In experiments on Li3BN2 (α, tetragonal, P42212), the density is 1.747 g/cm³ (calculated from X-ray cell).
Task: estimate the DFT-r2SCAN result for Li3BN2 [P42/mnm].
Answer: crystal density 1.78 g/cm^3, E_compound − E_competing phases -200 meV per atom and cohesive energy of the solid 4.37 eV atom⁻¹

Task: estimate the DFT-r2SCAN result for SrTi2O5 [No. 59].
Answer: r2SCAN high-frequency relative permittivity 3.86